Task: estimate the r²SCAN, of the electrons alone, at long wavelengths result for SrTeO3 (P21/m).
Answer: refractive index 1.984 and double refraction 0.290

Task: estimate the DFT-LDA result for NaAs₃ (#166).
Answer: formation energy 0.39 eV/atom